Calculated properties

Q: What does DFT-PBEsol give for SmY in P4/mmm?
A: The unit-cell volume is 63.79 Å³ and the number of atoms in the cell is 2.

Task: estimate the DFT-HSE06 result for LiInSnO4 in Imma.
Answer: volume of the conventional unit cell 355.6 Å³, number of formula units Z 4 and volume per atom 12.70 Å³

Q: What does r2SCAN+SOC give for V6CN2 in P312?
A: The unit cell volume (Z = 1) is 94.13 Å³.

Task: estimate the DFT-PBE result for ZrTi2N3 in Immm.
Answer: volume of the unit cell 126.3 Å³, number of formula units Z 2 and volume per atom 10.52 Å³

Q: What does DFT-r2SCAN give for GaAl5P4As2 in Cm?
A: The unit cell volume (24 atoms) is 509.4 Å³.

Q: What does MACE-MPA-0 (machine-learned potential) give for inverse perovskite Ca3PbO?
A: The unit cell volume (Z = 1) is 118.1 Å³.

Q: What does DFT-PBEsol give for Zr2GeSiO8 in C2?
A: The cell volume is 583.0 Å³ and the number of formula units Z is 2.

Task: estimate the r2SCAN+rVV10 result for Rb2LiPO4 in Cmc2_1.
Answer: cell volume V 486.4 Å³ and number of formula units Z 4